At the r2SCAN level, MgTiIrPt (space group No. 119) shows a formation energy relative to the convex hull of 50 meV/atom, an E_coh of 5.68 eV/atom, a density of states at the Fermi level of 0.27 per eV per atom, a bare linear specific-heat coefficient γb of 2.52 mJ/(mol K²), a theoretical density of 12.71 g/cm3 and a spin-orbit-corrected formation energy per atom of -0.866 eV/atom.
At the r²SCAN+rVV10 level, K3Y2PaS6 (space group No. 12) shows a formation energy relative to the convex hull of 43 meV/atom, an E_coh of 5.09 eV/atom, a density of states at the Fermi level of 0.49 per eV per atom, a bare linear specific-heat coefficient γb of 13.8 mJ/(mol K²), a theoretical density of 3.88 g/cm3 and a spin-orbit-corrected formation energy per atom of -2.027 eV/atom.
At the r²SCAN+rVV10 level, UBiSb (space group P4/nmm) shows a formation energy relative to the convex hull of 22 meV/atom, an E_coh of 4.20 eV/atom, a density of states at the Fermi level of 0.51 per eV per atom, a bare linear specific-heat coefficient γb of 3.57 mJ/(mol K²), a theoretical density of 10.78 g/cm3 and a spin-orbit-corrected formation energy per atom of -0.414 eV/atom.
At the r2SCAN level, Nb4V3Mo4 (space group C2/m) shows a formation energy relative to the convex hull of 70 meV/atom, an E_coh of 5.71 eV/atom, a density of states at the Fermi level of 0.92 per eV per atom, a bare linear specific-heat coefficient γb of 23.8 mJ/(mol K²) and a theoretical density of 8.68 g/cm3.